crystal; space group; theory; interband ε2 averaged over 800–2500 nm
Hf3ZrCu2; P4mm; r2SCAN; 40
SmAg2Si2; I4/mmm; r2SCAN; 26